1. NbNi2Te2Se (space group P2_1/m, No. 11): r²SCAN+rVV10 unscreened Drude plasma energy 1.77 eV, lowest unscreened intraband plasma energy over electric-field directions 0.56 eV, first (lowest) plasmon energy 18.41 eV, solar absorptivity of the opaque material 56 %, T_vis of a 10 nm film 28 %, width of the energy range where the principal components of Re ε differ in sign 0.00 eV
2. MgTa5Ir6 (space group Immm, No. 71): r2SCAN unscreened Drude plasma energy 3.01 eV, lowest unscreened intraband plasma energy over electric-field directions 1.78 eV, solar absorptivity of the opaque material 43 %, T_vis of a 10 nm film 15 %, width of the energy range where the principal components of Re ε differ in sign 0.11 eV, mean imaginary part of the interband dielectric function from 800 to 2500 nm 33
3. ZrNiPtIn (space group F-43m, No. 216): r2SCAN unscreened Drude plasma energy 4.52 eV, first (lowest) plasmon energy 13.86 eV, solar absorptivity of the opaque material 47 %, T_vis of a 10 nm film 30 %, mean imaginary part of the interband dielectric function from 800 to 2500 nm 30
4. CoGe2 (space group Cmce): r2SCAN unscreened Drude plasma energy 3.70 eV, lowest unscreened intraband plasma energy over electric-field directions 1.69 eV, solar absorptivity of the opaque material 47 %, T_vis of a 10 nm film 25 %, mean imaginary part of the interband dielectric function from 800 to 2500 nm 30
5. antiperovskite MgCo3C (space group Pm-3m): r2SCAN unscreened Drude plasma energy 2.31 eV, first (lowest) plasmon energy 16.88 eV, plasmonic figure of merit −ε′/ε″ at 633 nm 0.11, solar absorptivity of the opaque material 44 %, T_vis of a 10 nm film 26 %, mean imaginary part of the interband dielectric function from 800 to 2500 nm 36
6. Ti3Pd3GeSi2 (space group P-62m, No. 189): r2SCAN unscreened Drude plasma energy 1.59 eV, lowest unscreened intraband plasma energy over electric-field directions 1.33 eV, first (lowest) plasmon energy 17.94 eV, solar absorptivity of the opaque material 45 %, T_vis of a 10 nm film 24 %, width of the energy range where the principal components of Re ε differ in sign 0.00 eV
7. TaPd8Al2 (space group Immm, No. 71): r2SCAN unscreened Drude plasma energy 3.95 eV, lowest unscreened intraband plasma energy over electric-field directions 3.12 eV, solar absorptivity of the opaque material 42 %, T_vis of a 10 nm film 16 %, width of the energy range where the principal components of Re ε differ in sign 0.00 eV, mean imaginary part of the interband dielectric function from 800 to 2500 nm 28
8. Pt5CdSb (space group P4/mmm, No. 123): r2SCAN unscreened Drude plasma energy 4.89 eV, lowest unscreened intraband plasma energy over electric-field directions 4.80 eV, plasmonic figure of merit −ε′/ε″ at 633 nm 0.38, solar absorptivity of the opaque material 33 %, T_vis of a 10 nm film 17 %, width of the energy range where the principal components of Re ε differ in sign 0.00 eV
9. Ba2Pd5Si4 (space group Cmce, No. 64): r2SCAN unscreened Drude plasma energy 2.93 eV, lowest unscreened intraband plasma energy over electric-field directions 2.45 eV, first (lowest) plasmon energy 12.19 eV, plasmonic figure of merit −ε′/ε″ at 633 nm 0.11, solar absorptivity of the opaque material 50 %, T_vis of a 10 nm film 38 %
10. YRh2Al10 (space group Cmcm, No. 63): r2SCAN unscreened Drude plasma energy 2.70 eV, lowest unscreened intraband plasma energy over electric-field directions 2.24 eV, first (lowest) plasmon energy 16.90 eV, solar absorptivity of the opaque material 38 %, T_vis of a 10 nm film 14 %, width of the energy range where the principal components of Re ε differ in sign 0.00 eV
11. Zr2Al4C5 (space group R-3m, No. 166): r2SCAN unscreened Drude plasma energy 2.35 eV, lowest unscreened intraband plasma energy over electric-field directions 1.10 eV, first (lowest) plasmon energy 19.95 eV, solar absorptivity of the opaque material 64 %, T_vis of a 10 nm film 47 %, width of the energy range where the principal components of Re ε differ in sign 0.00 eV
12. Pd8Sn2B (space group Immm, No. 71): r2SCAN unscreened Drude plasma energy 5.35 eV, lowest unscreened intraband plasma energy over electric-field directions 4.37 eV, plasmonic figure of merit −ε′/ε″ at 633 nm 0.38, solar absorptivity of the opaque material 35 %, T_vis of a 10 nm film 29 %, width of the energy range where the principal components of Re ε differ in sign 0.00 eV